{"compound": "Ba₈ZnGe₂", "space_group": "C2/m, #12", "method": "r²SCAN", "formation energy [eV per atom]": -0.3}
{"compound": "Sr₂TmNbO₆", "space_group": "Imm2, #44", "method": "r²SCAN shifted to the HSE06 gap", "refractive index along the a axis at 589 nm": 2.04, "n_b(589 nm)": 2.04, "refractive index n_c at 589 nm": 2.03}
{"compound": "Ag₂CdGeSe₂Te₂", "space_group": "Fmm2, #42", "method": "MACE-MPA-0+D3(BJ) (machine-learned potential)", "atomic volume [A^3/atom]": 29}
{"compound": "Mg4Al2Te7", "space_group": "C2", "method": "r²SCAN", "compression modulus [GPa]": 31}
{"compound": "MnCo₃Ga₄", "space_group": "P4/mmm, #123", "method": "optB86b-vdW", "atomic volume [A^3/atom]": 12}
{"compound": "YNi₄Pt₈", "space_group": "I4/mmm, #139", "method": "r²SCAN", "Drude plasma energy ħΩ_p [eV]": 3.99, "square root of the mean-square Fermi velocity [×10⁵ m/s]": 3.14, "ρ·λ [×10⁻¹⁶ Ω m²]": 12.2, "minimum plasma frequency [eV]": 3.74, "maximum plasma frequency [eV]": 4.45, "product of bulk resistivity and mean free path (ρ_0λ) along the optimal axis [×10⁻¹⁶ Ω m²]": 9.47}
{"compound": "CaMgIn", "space_group": "P4/nmm, #129", "method": "MS-PBEl", "formation energy [eV per atom]": -0.4}
{"compound": "Rb₄AgAuBi₂", "space_group": "C2/m, #12", "method": "r²SCAN+rVV10", "E_hull [meV per atom]": 0.0, "cohesive energy per atom [eV per atom]": 2.36, "calculated density [g/cm3]": 5.80, "formation energy with SOC [eV per atom]": -0.420}